Sr3Ga2N4 (space group Pnna, #52), gap: HSE06, wavelength: 589, thickness: 500; r2SCAN with independent particles and HSE06's gap; spread of the absorption onset energy E_onset between polarisations: 0.31 eV; α at λ = 589 nm: 0.00 per μm; photovoltaic efficiency limit for an absorber thickness of 500 nm: 5.6 %; high-frequency dielectric constant ε_∞ in the independent-particle approximation: 5.27; V-number: 13.4
aluminium antimonate (space group Pna21, #33), gap: G0W0, wavelength: 589, thickness: 500; r2SCAN+rVV10 with independent particles and G0W0's gap; spread of the absorption onset energy E_onset between polarisations: 0.40 eV; α at λ = 589 nm: 0.00 per μm; photovoltaic efficiency limit for an absorber thickness of 500 nm: 0.0 %; high-frequency dielectric constant ε_∞ in the independent-particle approximation: 3.38; V-number: 58.7